First-principles data

Formula & Symmetry & Case & Functional & Maximum first-shell bond length around sulfur [angstrom] & Lattice strain Δd/d$_{0}$ of the (001) planes [%] \\
\hline
Cd$_{4}$HgS$_{4}$Te & Cm & biaxially strained by +0.8% in the (001) plane & HSE06 hybrid DFT & 2.584 & -0.995 \\